Simulation summary

1. orthorhombic MnGeS<sub>3</sub> [C222<sub>1</sub>]: r2SCAN+rVV10 net magnetic moment 0.0 μB per atom
2. PbBe4TiO7 [P63mc]: DFT-r2SCAN net magnetic moment 0.0 μB per atom
3. tetragonal FeCoIrPt [P4/mmm]: DFT-r2SCAN net magnetic moment 0.0 μB per atom
4. orthorhombic Ca<sub>4</sub>Mn<sub>3</sub>Zn [Pmm2]: BEEF-vdW net magnetic moment 1.3 μB per atom
5. monoclinic Ag3Cl2F6Rh [C2/m]: DFT-r2SCAN net magnetic moment 0.1 μB per atom
6. trigonal Ag<sub>2</sub>FeGaO<sub>4</sub> [P-3m1]: r2SCAN+U net magnetic moment 0.0 μB per atom
7. cubic Tl<sub>3</sub>AsTe<sub>3</sub> [P2<sub>1</sub>3]: r2SCAN+rVV10 net magnetic moment 0.0 μB per atom
8. cubic C<sub>4</sub>H<sub>12</sub>Br<sub>4</sub>FeAs [F-43m]: DD-RSH-CAM net magnetic moment 0.2 μB per atom
9. rhombohedral ScZrTa<sub>3</sub>Os<sub>5</sub> [R3m]: DFT-r2SCAN net magnetic moment 0.0 μB per atom
10. monoclinic HfV<sub>3</sub>S<sub>3</sub>Se<sub>5</sub> [Pm], using the HfPt<sub>3</sub>S<sub>3</sub>Se<sub>5</sub> cell parameters: HSE06+D3(BJ) net magnetic moment 0.3 μB per atom
11. hexagonal Ba<sub>2</sub>Mg<sub>2</sub>CuP<sub>3</sub> [P6<sub>3</sub>/mmc]: r2SCAN+rVV10 net magnetic moment 0.0 μB per atom
12. tetragonal CrFe<sub>2</sub>ScN [P4/mmm], using the MoFe<sub>2</sub>ScN cell parameters: optB88-vdW net magnetic moment 0.3 μB per atom
13. triclinic Ag<sub>2</sub>Zn<sub>3</sub>SiAs<sub>4</sub> [P-1]: DFT-r2SCAN net magnetic moment 0.0 μB per atom
14. rhombohedral LaIr<sub>3</sub> [R-3m]: LAK net magnetic moment 0.0 μB per atom
15. tetragonal NiPt<sub>2</sub>Zn [I4/mmm]: DFT-r2SCAN net magnetic moment 0.3 μB per atom
16. tetragonal TaRu<sub>4</sub>Al<sub>3</sub> [P4/mmm]: DFT-r2SCAN net magnetic moment 0.0 μB per atom